Q: What does r2SCAN+rVV10 shifted to the HSE06 gap give for AgIn5Se4S4 (space group P-42m)?
A: The n_o(589 nm) is 2.67 and the c-axis refractive index at 589 nm is 2.88.

Task: estimate the r2SCAN+U+rVV10 shifted to the HSE06 gap result for CsMn2PdBr8 (space group P-1).
Answer: refractive index at 589 nm at 46° to the c axis 1.87, refractive index at 589 nm at 44° to the c axis 2.41 and refractive index at 589 nm in a direction 9° from the b axis 2.52

Task: estimate the r2SCAN+rVV10 shifted to the HSE06 gap result for RbCd4AsP2 (space group R-3m).
Answer: n_o(589 nm) 4.63 and c-axis refractive index at 589 nm 4.17

Task: estimate the r2SCAN shifted to the HSE06 gap result for rubidium tellurite (space group P-3).
Answer: n_o(589 nm) 1.77 and c-axis refractive index at 589 nm 1.67

Task: estimate the r2SCAN shifted to the HSE06 gap result for Cs3NaRe6(CN)6Se8 (space group Pmn2_1).
Answer: refractive index along the a axis at 589 nm 2.52, refractive index along the b axis at 589 nm 2.53 and c-axis refractive index at 589 nm 2.51

Task: estimate the r2SCAN shifted to the HSE06 gap+SOC result for anti-K2NiF4-type Ba4Bi2O.
Answer: n_o(589 nm) 3.25 and c-axis refractive index at 589 nm 3.56

Q: What does r2SCAN shifted to the HSE06 gap+SOC give for Bi2TeS2 (space group R-3m)?
A: The n_o(589 nm) is 5.16 and the c-axis refractive index at 589 nm is 5.34.

Q: What does r2SCAN+rVV10 shifted to the HSE06 gap give for CsMgAuS2 (space group Cmme)?
A: The refractive index along the a axis at 589 nm is 2.31, the refractive index along the b axis at 589 nm is 2.22 and the c-axis refractive index at 589 nm is 2.33.

Q: What does r2SCAN+rVV10 shifted to the HSE06 gap give for C32H28N6NiO4 (space group P-1)?
A: The refractive index at 589 nm in a direction 17° from the b axis is 1.64, the refractive index at 589 nm for light polarized nearly perpendicular to the ab plane is 1.87 and the n (λ = 589 nm, E at 21° to a) is 1.89.

Q: What does r2SCAN shifted to the HSE06 gap give for Er2SiO4S (space group Cmce)?
A: The refractive index along the a axis at 589 nm is 2.10, the refractive index along the b axis at 589 nm is 2.04 and the c-axis refractive index at 589 nm is 2.04.

Q: What does r2SCAN shifted to the HSE06 gap+SOC give for C4H16I4N2O2Pb (space group P2_1/c)?
A: The n(589 nm) for E ⊥ bc is 2.28, the c-axis refractive index at 589 nm is 2.47 and the refractive index along the b axis at 589 nm is 2.49.

Task: estimate the r2SCAN+U shifted to the HSE06 gap result for cerium tantalate (space group I4_1/a).
Answer: n_o(589 nm) 2.00 and c-axis refractive index at 589 nm 1.97